- InTaS2 (space group P-6m2, No. 187): HSE06 calculated band gap with spin-orbit coupling 0.00 eV
- CaSn2N2 (space group R-3m, No. 166): HSE06 calculated band gap 1.86 eV
- NaCe3GeS7 (space group P6_3, No. 173), at T = 600 K: r²SCAN lattice thermal conductivity within one 100 nm grain (a) 0.79 W/(m K), lattice thermal conductivity within one 100 nm grain (b) 0.79 W/(m K), lattice thermal conductivity within one 100 nm grain (c) 1.1 W/(m K)
- NbCl4 (space group C2/m, No. 12): r2SCAN with spin–orbit coupling (remark: The undoped crystal's own electrons and holes change the coefficient by 10 μV/K or more up to 10¹⁹ per cm³ at 900 K, and the second set's often at heavier doping and lower temperature too. Those values, of which some even have their sign reversed, hang on the gap, and on giving electrons and holes the same relaxation time. r2SCAN usually makes a gap too narrow. HSE06 gives these bands a gap of 2.02 eV; The holes are so heavy that they may hop rather than move in bands, which the calculation assumes) undoped conductivity over relaxation time (900 K) 0.0048 ×10¹⁸ per Ω m s
- ordered Mg1.5Zn4.5Al (space group Immm, No. 71), (010) surface, d_slab = 9.5 Å: PBEsol surface energy 1.09 J/m2
- MgNi12Ga3 (space group P4/mmm): r²SCAN nearest neighbours (Ni–Ga) 2.49 Å, nearest neighbours (Ni–Ni) 2.49 Å, nearest neighbours (Mg–Ni) 2.52 Å
- Ca2Pd3Au3 (space group Pmmm, No. 47): r²SCAN nearest neighbours (Ca–Pd) 2.87 Å, nearest neighbours (Pd–Au) 2.87 Å, nearest neighbours (Au–Au) 2.94 Å
- AgCd2InS4 (space group Cm, No. 8): r²SCAN energy of formation -0.66 eV/atom
- WMoSe2S2 (space group P-3m1, No. 164): r2SCAN+rVV10 vibrational free energy (50 K) 45 meV/atom, vibrational free energy (100 K) 43 meV/atom, vibrational free energy (200 K) 30 meV/atom, vibrational free energy (298 K) 8 meV/atom, vibrational free energy (600 K) -99 meV/atom, vibrational free energy (1000 K) -300 meV/atom
- Ni3Au3Sn2 (space group Pm), +1.6% biaxial strain in the (001) plane, other dimensions held: vdW-DF-cx density of states within about 0.2 eV of the Fermi level 0.572 states/eV per atom
- Au6Zn3Ga (space group P2_1/m, No. 11): r²SCAN field gradient Vzz (Ga) 6.70 ×10²¹ V/m², field gradient's asymmetry (Ga) 0.84, quadrupole coupling size (Ga) 27.7 MHz, highest NQR line (Ga) 15.4 MHz
- Zr3CoIr (space group C2/m, No. 12): r²SCAN field gradient Vzz (Co) 4.66 ×10²¹ V/m², field gradient's asymmetry (Co) 0.27, quadrupole coupling size (Co) 47.4 MHz, highest NQR line (Co) 10.1 MHz
- YBiFe2O6 (space group R3, No. 146): r2SCAN+U sizes of spin moments (with spin-orbit coupling, Fe) 3.90 μB
- GaN, Mn incorporated on the Ga sublattice adjacent to F incorporated on the N sublattice (MnGa–FN): HSE06 binding energy (positive if they attract) (F_N(+2) + Mn_Ga(0) → F_N–Mn_Ga(+2)) 0.55 eV, binding energy (positive if they attract) (F_N(+2) + Mn_Ga(-1) → F_N–Mn_Ga(+1)) 1.45 eV, binding energy (positive if they attract) (F_N(0) + Mn_Ga(-1) → F_N–Mn_Ga(-1)) 0.69 eV
- ordered Hg0.5Cd0.5S (space group R3m, No. 160): r2SCAN+rVV10 field gradient Vzz (Cd) 0.60 ×10²¹ V/m², field gradient's asymmetry (Cd) 0.00
- Ba2SnGe2 (space group Cmmm, No. 65), 119Sn Mössbauer spectrum: r²SCAN isomer shift against CaSnO3 or SnO2 (Sn) 2.44 mm/s, quadrupole splitting (Sn) 2.33 mm/s, field gradient Vzz (Sn) -25.9 ×10²¹ V/m², field gradient's asymmetry (Sn) 0.73